DFT (r2SCAN) gives SrCa<sub>4</sub>InAl<sub>5</sub> (P-6m2, No. 187) an atomic volume of 26.4 Å3/atom.